Boltzmann transport with scattering in proportion to the density of states (r2SCAN's bands fitted to HSE06's, with spin-orbit coupling) gives Ba2CaMoO6 (Fm-3m) (temperature: 600, bands: hse06, doping: 21) an n-type Seebeck coefficient S (n = 10²¹ cm⁻³, T = 600 K, τ⁻¹ ∝ DOS) of -74 μV K⁻¹ and a S (p-type, 10²¹ cm⁻³, 600 K, 1/τ ∝ DOS) of 210 μV K⁻¹.
scattering in proportion to the density of states in r2SCAN predicts that Cu1 Li3 Se4 Ti1 (P-42m, #111) (temperature: 600, doping: 21) has an n-type Seebeck coefficient S (n = 10²¹ cm⁻³, T = 600 K, τ⁻¹ ∝ DOS) of -9 μV K⁻¹ and a S (p-type, 10²¹ cm⁻³, 600 K, 1/τ ∝ DOS) of 105 μV K⁻¹.